{"formula": "MgAl2Si6O16", "sg": "P1, no. 1", "xc": "r2SCAN", "average net Bader charge per Mg atom [e]": 1.77, "average net Bader charge per Al atom [e]": 2.59, "average net Bader charge per Si atom [e]": 3.36, "average net Bader charge per O atom [e]": -1.69}
{"formula": "RbLaMnS3", "sg": "Cmcm, no. 63", "xc": "r2SCAN+rVV10", "average net Bader charge per Rb atom [e]": 0.83, "average net Bader charge per La atom [e]": 1.90, "average net Bader charge per Mn atom [e]": 1.12, "average net Bader charge per S atom [e]": -1.28}
{"formula": "K2TlInTe4", "sg": "I-42m, no. 121", "xc": "r2SCAN+rVV10", "average net Bader charge per K atom [e]": 0.80, "average net Bader charge per Tl atom [e]": 0.46, "average net Bader charge per In atom [e]": 0.82, "average net Bader charge per Te atom [e]": -0.72}
{"formula": "C34H42Si4", "sg": "P-1", "xc": "r2SCAN+rVV10", "average net Bader charge per Si atom [e]": 2.96, "average net Bader charge per C atom [e]": -0.39, "average net Bader charge per H atom [e]": 0.03}
{"formula": "paracelsian (barium aluminosilicate)", "xc": "r2SCAN", "average net Bader charge per Ba atom [e]": 1.70, "average net Bader charge per Al atom [e]": 2.58, "average net Bader charge per Si atom [e]": 3.33, "average net Bader charge per O atom [e]": -1.69}
{"formula": "Sc4Zr2C3S3", "sg": "C2/c, no. 15", "xc": "r2SCAN", "average net Bader charge per Sc atom [e]": 1.73, "average net Bader charge per Zr atom [e]": 1.93, "average net Bader charge per C atom [e]": -2.19, "average net Bader charge per S atom [e]": -1.41}
{"formula": "La5Rh2Ag2", "sg": "Cmce, no. 64", "xc": "r2SCAN", "average net Bader charge per La atom [e]": 1.21, "average net Bader charge per Rh atom [e]": -1.70, "average net Bader charge per Ag atom [e]": -1.32}
{"formula": "Pu7GeBr12", "sg": "R-3", "xc": "r2SCAN+U", "average net Bader charge per Pu atom [e]": 1.54, "average net Bader charge per Ge atom [e]": -1.92, "average net Bader charge per Br atom [e]": -0.74}